{"compound": "KRb2TlCl6", "space_group": "R-3, #148", "method": "SG4", "cell volume V (hexagonal axes, 30 atoms) [Å³]": 997.8}
{"compound": "Al3Ga2PAs4", "space_group": "Imm2, #44", "method": "PET-OMat-S (machine-learned potential)", "cell volume V [Å³]": 461.1, "number of atoms in the cell": 20}